DFT results

- Na5Nd4Si4O16F (I-4), Mg on Nd's site, in the growth that favours it most: r2SCAN with HSE06 band edges (remark: further charges may be stable) formation energy with Fermi level in mid gap 0.58 eV